Simulation summary

HSE06 hybrid DFT gives cubic Ge1 Ir1 Li1 Zr1 [F-43m] a lowest optical phonon frequency at Γ (imaginary shown as negative) of 164.9 1/cm.
DFT (PBEsol) predicts that rhombohedral Ba2 La1 O6 Ru1 [R-3] (+1.5% equibiaxial strain in (0001), other strain components zero) (remark: not the ground state) has a lowest optical phonon frequency at Γ (imaginary shown as negative) of 61.14 1/cm.
MACE-MPA-0 (machine-learned potential) predicts that AgCu6Ge [P-6m2] has a lowest optical phonon frequency at Γ (imaginary shown as negative) of 82.21 1/cm.
DFT (PBEsol) predicts that tetragonal Pt1 Ti3 Zn2 [P4mm] has a lowest optical phonon frequency at Γ (imaginary shown as negative) of 104.5 1/cm.
r2SCAN meta-GGA gives monoclinic Cl1 I1 Mg1 O2 Pb1 Sr1 [Cm] (at the lattice parameters of SrPbCdO2ICl) a lowest optical phonon frequency at Γ (imaginary shown as negative) of 48.58 1/cm.
SevenNet-l3i5+D3(BJ) (machine-learned potential) gives triclinic Cd6 S2 Se1 Te3 [P1] a lowest optical phonon frequency at Γ (imaginary shown as negative) of 25.75 1/cm.
r2SCAN meta-GGA gives B2 PdAl [Pm-3m] (+2.4% biaxial strain in the (001) plane) (remark: doubtful: the k-mesh, or the interpolation on it, may be too coarse) a lowest optical phonon frequency at Γ (imaginary shown as negative) of 223.9 1/cm.
SevenNet-0 (machine-learned potential) predicts that NbAuLi [Cmme] (on the lattice of NbAuAg) (remark: doubtful: it relaxed to a cell whose proportions differ from the given one's by over 8%) has a lowest optical phonon frequency at Γ (imaginary shown as negative) of 34.46 1/cm.
SevenNet-0 (machine-learned potential) predicts that NaCuHgSiSSe3 [P1] has a lowest optical phonon frequency at Γ (imaginary shown as negative) of 29.63 1/cm.
EAM (force field) gives orthorhombic Ag1 Au3 [Pmm2] (at a pressure of 1.5 GPa) a lowest optical phonon frequency at Γ (imaginary shown as negative) of 53.11 1/cm.
DFT (PBEsol) predicts that rhombohedral I1 K1 O6 Sr2 [R-3] (+0.75% isotropic strain within the (11-20) plane) has a lowest optical phonon frequency at Γ (imaginary shown as negative) of 93.69 1/cm, a mean high-frequency relative permittivity of 3.310 and a static refractive index n(0) averaged over directions of 1.819.
r2SCAN meta-GGA predicts that rhombohedral Cd1 Hg1 Te4 Zn2 [R3m] has a lowest optical phonon frequency at Γ (imaginary shown as negative) of 20.88 1/cm, a directionally averaged lattice thermal conductivity κL at 300 K of 1.780 W/(m·K), a κL perpendicular to c at 300 K of 2.130 W/(m·K) and an average κL at 300 K (isotopically pure) of 1.806 W/(m·K).
r2SCAN meta-GGA predicts that BiTeF [R-3m] has a lowest optical phonon frequency at Γ (imaginary shown as negative) of -123.5 1/cm.
r2SCAN meta-GGA predicts that monoclinic Nb1 O7 Sr2 Ta1 [Cm] (-3% isotropic strain within the (001) plane) has a lowest optical phonon frequency at Γ (imaginary shown as negative) of 62.72 1/cm, a mean high-frequency relative permittivity of 3.194 and a static refractive index n(0) averaged over directions of 1.787.
DFT (PBEsol) predicts that hexagonal Al2 Cu3 La1 [P6/mmm] has a lowest optical phonon frequency at Γ (imaginary shown as negative) of -30.39 1/cm.
PET-OMat-S (machine-learned potential) gives cubic Ba1 Ca2 Mg1 [Fm-3m] a lowest optical phonon frequency at Γ (imaginary shown as negative) of 93.02 1/cm.